[r2SCAN and r2SCAN+rVV10] Ca2LaAgSe4 in P2/m, #10: electronic contribution to the dielectric constant = 6.25, refractive index = 2.50, birefringence = 0.046, normal-incidence reflectivity from ε∞ = 0.184, αe = 31.7 Å³ per formula unit, highest polar LO phonon frequency = 266 cm^-1
[r2SCAN and r2SCAN+rVV10] Ba2Ag2AsP in P-6m2, #187: electronic contribution to the dielectric constant = 11.6, ionic dielectric constant = 10.1, refractive index = 3.40, birefringence = 0.816, normal-incidence reflectivity from ε∞ = 0.298, αe = 29.6 Å³ per formula unit
[r²SCAN] RaTiO3 in R3m, #160: electronic contribution to the dielectric constant = 4.89, frequency of the lowest Γ-point optical mode = 163 cm^-1, maximum zone-center phonon frequency with LO-TO splitting = 701 cm^-1
[r²SCAN] AgZnIrF6 in P-31c, #163: electronic contribution to the dielectric constant = 2.76, ionic dielectric constant = 3.00, refractive index = 1.66, birefringence = 0.076, normal-incidence reflectivity from ε∞ = 0.062, αe = 11.4 Å³ per formula unit
[HSE] LuBiO3 in R-3, #148: electronic contribution to the dielectric constant = 4.77, refractive index = 2.18, birefringence = 0.060, normal-incidence reflectivity from ε∞ = 0.138, αe = 9.89 Å³ per formula unit
[r²SCAN] Ti2Ru3As2 in R3m, #160: electronic contribution to the dielectric constant = 26.4, ionic dielectric constant = 25.9, refractive index = 5.14, birefringence = 0.089, normal-incidence reflectivity from ε∞ = 0.454, αe = 22.5 Å³ per formula unit
[HSE] CaAg2GeS4 in I222, #23: electronic contribution to the dielectric constant = 5.81, refractive index = 2.41, birefringence = 0.237, normal-incidence reflectivity from ε∞ = 0.171, αe = 25.8 Å³ per formula unit
[r²SCAN] strontium thioaluminate (SrAl2S4) in Fddd, #70: electronic contribution to the dielectric constant = 4.26, ionic dielectric constant = 3.63, refractive index = 2.06, birefringence = 0.109, normal-incidence reflectivity from ε∞ = 0.121, αe = 20.5 Å³ per formula unit
[HSE] tetragonal lithium indate: electronic contribution to the dielectric constant = 3.79, refractive index = 1.95, birefringence = 0.001, normal-incidence reflectivity from ε∞ = 0.103, αe = 5.02 Å³ per formula unit
[r2SCAN+U+rVV10 and HSE06] cobalt(II) hexafluoroantimonate (CoSb2F12) in P-1, #2: electronic contribution to the dielectric constant = 2.19, ionic dielectric constant = 2.41, refractive index = 1.48, birefringence = 0.005, normal-incidence reflectivity from ε∞ = 0.037, αe = 13.0 Å³ per formula unit
[HSE] titanium pyroarsenate (TiAs2O7) in P21/c, #14: electronic contribution to the dielectric constant = 3.43, refractive index = 1.85, birefringence = 0.043, normal-incidence reflectivity from ε∞ = 0.089, αe = 14.7 Å³ per formula unit
[r2SCAN and r2SCAN+rVV10] CdZnTe2 in Cm, #8: electronic contribution to the dielectric constant = 7.52, ionic dielectric constant = 2.71, refractive index = 2.74, birefringence = 0.030, normal-incidence reflectivity from ε∞ = 0.217, αe = 20.4 Å³ per formula unit
[HSE] BaB2Se4 in Cc, #9: electronic contribution to the dielectric constant = 5.26, refractive index = 2.29, birefringence = 0.157, normal-incidence reflectivity from ε∞ = 0.154, αe = 23.6 Å³ per formula unit
[r2SCAN+U and HSE06] MnCO3 in P2/c: electronic contribution to the dielectric constant = 2.99, ionic dielectric constant = 5.70, refractive index = 1.73, birefringence = 0.215, normal-incidence reflectivity from ε∞ = 0.071, αe = 5.10 Å³ per formula unit [experiment: MnCO3 (calcite type, R-3c): refractive index = 1.738 (geometric mean of ordinary (twice) and extraordinary indices); MnCO3 (rhodochrosite, R-3c): size of the birefringence = 0.218 (at 589 nm)]
[r²SCAN] BaBiGaO4 in P21/m: electronic contribution to the dielectric constant = 3.68, ionic dielectric constant = 10.6, refractive index = 1.92, birefringence = 0.019, normal-incidence reflectivity from ε∞ = 0.099, αe = 14.3 Å³ per formula unit
[r2SCAN and r2SCAN+rVV10] Ba3AlS4Cl in Pnma, #62: electronic contribution to the dielectric constant = 4.34, ionic dielectric constant = 7.80, refractive index = 2.08, birefringence = 0.039, normal-incidence reflectivity from ε∞ = 0.124, αe = 31.0 Å³ per formula unit
[r2SCAN+U and HSE06] KMn(CO3)F in P-6c2, #188: electronic contribution to the dielectric constant = 2.40, ionic dielectric constant = 4.14, refractive index = 1.55, birefringence = 0.116, normal-incidence reflectivity from ε∞ = 0.046, αe = 7.28 Å³ per formula unit
[r²SCAN] Dion–Jacobson layered perovskite rubidium calcium niobate (remark: has imaginary modes): electronic contribution to the dielectric constant = 4.19, refractive index = 2.05, birefringence = 0.151, normal-incidence reflectivity from ε∞ = 0.118, αe = 28.3 Å³ per formula unit, highest polar LO phonon frequency = 932 cm^-1
[r²SCAN] In3GaN4 in Cm: electronic contribution to the dielectric constant = 8.22, ionic dielectric constant = 5.24, refractive index = 2.87, birefringence = 0.048, normal-incidence reflectivity from ε∞ = 0.233, αe = 19.5 Å³ per formula unit
[r²SCAN] Sr2BeSi2O7 in P-421m: electronic contribution to the dielectric constant = 2.82, frequency of the lowest Γ-point optical mode = 76 cm^-1, maximum zone-center phonon frequency with LO-TO splitting = 1094 cm^-1, mean wavenumber of the polar vibrational modes = 206 cm^-1
[r2SCAN+rVV10 and HSE06] C6H4CuN6O4 in C2/m, #12 (remark: has imaginary modes): electronic contribution to the dielectric constant = 2.83, refractive index = 1.68, birefringence = 0.155, normal-incidence reflectivity from ε∞ = 0.065, αe = 22.2 Å³ per formula unit, highest polar LO phonon frequency = 3276 cm^-1
[r²SCAN] ZnBeSe2 in Pna21: electronic contribution to the dielectric constant = 5.97, ionic dielectric constant = 2.58, refractive index = 2.44, birefringence = 0.037, normal-incidence reflectivity from ε∞ = 0.176, αe = 11.8 Å³ per formula unit
[HSE] Sm2O2S in P-3m1: electronic contribution to the dielectric constant = 4.64, refractive index = 2.15, birefringence = 0.004, normal-incidence reflectivity from ε∞ = 0.134, αe = 11.6 Å³ per formula unit
[HSE] sarcopside-type nickel orthophosphate: electronic contribution to the dielectric constant = 3.16, refractive index = 1.78, birefringence = 0.090, normal-incidence reflectivity from ε∞ = 0.078, αe = 13.9 Å³ per formula unit
[r2SCAN and HSE06] Y2IrO6 in P42/mnm: electronic contribution to the dielectric constant = 5.58, ionic dielectric constant = 16.4, refractive index = 2.36, birefringence = 0.029, normal-incidence reflectivity from ε∞ = 0.164, αe = 17.5 Å³ per formula unit
[HSE] Sr5CaSe6 in C2/m: electronic contribution to the dielectric constant = 4.69, refractive index = 2.17, birefringence = 0.005, normal-incidence reflectivity from ε∞ = 0.136, αe = 46.8 Å³ per formula unit
[r2SCAN+U and HSE06] Sr6MnO8 in Fm-3m, #225: electronic contribution to the dielectric constant = 3.55, ionic dielectric constant = 10.7, refractive index = 1.88, birefringence = 0.000, normal-incidence reflectivity from ε∞ = 0.094, αe = 27.4 Å³ per formula unit
[HSE] MnSb2F12 in P-1, #2: electronic contribution to the dielectric constant = 2.14, refractive index = 1.46, birefringence = 0.004, normal-incidence reflectivity from ε∞ = 0.035, αe = 13.1 Å³ per formula unit
[r2SCAN+U and HSE06] Sr2FeSbO6 in I4/m, #87 (remark: has imaginary modes): electronic contribution to the dielectric constant = 4.26, ionic dielectric constant = 17.3, refractive index = 2.06, birefringence = 0.021, normal-incidence reflectivity from ε∞ = 0.121, αe = 15.5 Å³ per formula unit
[HSE] Mg2FeTa2O8 in C2/c, #15: electronic contribution to the dielectric constant = 3.86, refractive index = 1.97, birefringence = 0.076, normal-incidence reflectivity from ε∞ = 0.106, αe = 17.1 Å³ per formula unit
[r²SCAN] BiMg2InO6 in R3, #146: electronic contribution to the dielectric constant = 4.54, ionic dielectric constant = 7.24, refractive index = 2.13, birefringence = 0.017, normal-incidence reflectivity from ε∞ = 0.130, αe = 15.2 Å³ per formula unit
[r²SCAN] NaZn(SO4)F in C2/c, #15: electronic contribution to the dielectric constant = 2.52, refractive index = 1.59, birefringence = 0.032, normal-incidence reflectivity from ε∞ = 0.052, αe = 7.42 Å³ per formula unit, highest polar LO phonon frequency = 1193 cm^-1